First-principles data

Sr2Ir3As4 (space group Fmmm)
functional: r²SCAN
unit cell volume: 772.2 Å³
number of atoms in the cell: 36

Li3Ni2MnO6 (space group C2/m, monoclinic)
functional: r²SCAN
unit cell volume (Z = 2): 203.3 Å³

KBaSrBiO5 (space group Cc, monoclinic)
functional: r²SCAN
conventional cell volume: 633.2 Å³
number of atoms in the cell: 36

Sc2GaAl3N6 (space group Cm, monoclinic)
functional: optB88-vdW
conventional cell volume (Z = 2): 234.2 Å³
volume per atom: 9.760 Å³

LuGa4AlP6 (space group P3m1, trigonal)
functional: HISS
unit cell volume (Z = 1): 257.1 Å³
volume per atom: 21.43 Å³

Ti2MoRuN4 (space group P-6m2, hexagonal)
functional: r²SCAN-L
unit cell volume (8 atoms): 80.03 Å³

Sc4C2SbAs (space group P-6m2, hexagonal)
functional: PET-MAD-S 1.6 (machine-learned potential)
unit cell volume (8 atoms): 137.2 Å³
volume per atom: 17.15 Å³

TiPtCo2 (space group P21/m)
functional: r²SCAN+rVV10
volume of the conventional unit cell (8 atoms): 103.8 Å³